Simulation summary

triclinic Ca2Mo3O8 in P-1, triclinic, evaluated at temperature T = 300 K by r2SCAN+U → frequency at 50% cumulative lattice thermal conductivity for 100 nm grains 88 cm-1, frequency at 90% cumulative lattice thermal conductivity for 100 nm grains 222 cm-1
AuS in C2/m, at 600 K by r2SCAN+rVV10 → frequency at 50% cumulative lattice thermal conductivity for 100 nm grains 63 cm-1, frequency at 90% cumulative lattice thermal conductivity for 100 nm grains 130 cm-1
cubic Ba2CaTeO6 in Fm-3m, cubic, evaluated at temperature T = 600 K by r²SCAN → frequency at 50% cumulative lattice thermal conductivity for 100 nm grains 79 cm-1, frequency at 90% cumulative lattice thermal conductivity for 100 nm grains 291 cm-1
tetragonal zinc germanium nitride (ZnGeN2) in I-42d, tetragonal, evaluated at temperature T = 300 K by r²SCAN → frequency at 50% cumulative lattice thermal conductivity for 100 nm grains 115 cm-1, frequency at 90% cumulative lattice thermal conductivity for 100 nm grains 231 cm-1
Bi2MnSnO6 in R3, at 300 K by r2SCAN+U → frequency at 50% cumulative lattice thermal conductivity for 100 nm grains 47 cm-1, frequency at 90% cumulative lattice thermal conductivity for 100 nm grains 168 cm-1
Cu2OCl2 in Fddd, at 300 K by r²SCAN → frequency at 50% cumulative lattice thermal conductivity for 100 nm grains 58 cm-1, frequency at 90% cumulative lattice thermal conductivity for 100 nm grains 198 cm-1
rhombohedral Zn2FeSbO6 in R3, rhombohedral, evaluated at temperature T = 600 K by r2SCAN+U → frequency at 50% cumulative lattice thermal conductivity for 100 nm grains 73 cm-1, frequency at 90% cumulative lattice thermal conductivity for 100 nm grains 245 cm-1
NiSnO3 in R3c, at 600 K by r2SCAN+U → frequency at 50% cumulative lattice thermal conductivity for 100 nm grains 97 cm-1, frequency at 90% cumulative lattice thermal conductivity for 100 nm grains 240 cm-1
layered LiCrO2 in R-3m, at 300 K by r2SCAN+U → frequency at 50% cumulative lattice thermal conductivity for 100 nm grains 189 cm-1, frequency at 90% cumulative lattice thermal conductivity for 100 nm grains 333 cm-1
scheelite-type yttrium arsenate, evaluated at temperature T = 600 K by r²SCAN → frequency at 50% cumulative lattice thermal conductivity for 100 nm grains 112 cm-1, frequency at 90% cumulative lattice thermal conductivity for 100 nm grains 270 cm-1
Al5C3N in P63/mmc, at 600 K by r²SCAN → frequency at 50% cumulative lattice thermal conductivity for 100 nm grains 216 cm-1, frequency at 90% cumulative lattice thermal conductivity for 100 nm grains 460 cm-1
rhombohedral SiAsSe3 in R-3, rhombohedral, evaluated at temperature T = 300 K by r2SCAN+rVV10 → frequency at 50% cumulative lattice thermal conductivity for 100 nm grains 42 cm-1, frequency at 90% cumulative lattice thermal conductivity for 100 nm grains 113 cm-1